Formula	Space group	System	Theory	Remark	Formation energy [eV/atom]	expt.
VTiPtSe₆	P3m1, No. 156	-	DFT (LDA)	doubtful: it includes the strain energy of another functional's geometry	-0.69	-
La₂IrAg	P2₁/m, No. 11	-	DFT-r2SCAN	-	-0.61	-
Cu5Co13O24	Cm	-	r2SCAN+U	-	-1.13	-
C₈H₆AgN₃O₂	P2₁/c, No. 14	-	r2SCAN+rVV10	-	-0.12	-
Sc₂Ru₃Si₄	C2/c, No. 15	-	DFT-r2SCAN	-	-0.93	-
Mn₃O₄	I4₁/amd, No. 141	-	vdW-DF3-opt2	-	-1.76	formation enthalpy -1386 kJ/mol (298 K)
BeCd₄SSe₄	R3m, No. 160	-	r2SCAN-L	doubtful: it includes the strain energy of another functional's geometry	-0.68	-
NaAlMo₂O₈	C2/c, No. 15	-	DFT-r2SCAN	-	-2.40	-
PdGeSe₄	P2/m, No. 10	atomically thin sheet, thickness 1 layer	MS-B86bl	doubtful: it includes the strain energy of another functional's geometry	-0.21	-
RhPt2Al4	R-3m	-	DFT-PBEsol	-	-1.04	-
BiAuF₆	Fm-3m, No. 225	-	TM	doubtful: it includes the strain energy of another functional's geometry	-1.62	-
MnGe3S2Te2	R-3m	-	DFT-PBEsol	-	-0.16	-
Rb6I3Br2Cl	C2/m	-	r2SCAN+rVV10	-	-1.89	-
InGa₄AlAs₆	Pmm2, No. 25	-	vdW-DF	doubtful: it includes the strain energy of another functional's geometry	-0.34	-
SrPt2Bi2	P4/nmm	-	r2SCAN+rVV10	-	-0.59	-
Mg₂MoRu	P4mm, No. 99	-	DFT-r2SCAN	-	0.00	-
CdGa₂	I4/mmm, No. 139	-	OFR2	-	0.11	-
ordered W₀.₆₂₅Mo₀.₃₇₅	Pm, No. 6	-	DFT-PBEsol	-	0.10	-
Ti₃PtAu₂	P4/mmm, No. 123	-	OFR2	doubtful: it includes the strain energy of another functional's geometry	-0.50	-
LaPd₂Ga	R-3m, No. 166	-	DFT-HSE06	-	-1.00	-
Ti₄PtGa	I422, No. 97	-	PET-OMAD-S (machine-learned potential)	-	-0.44	-
Eu(BH₄)₂	Fdd2, No. 43	-	DFT-r2SCAN	-	-0.41	-
Ta₃O₈	Pmc2₁, No. 26	-	DFT-HSE06	-	-2.69	-
Ag₅Hg₄P₈Cl₅	C2/m, No. 12	-	DFT-r2SCAN	-	-0.38	-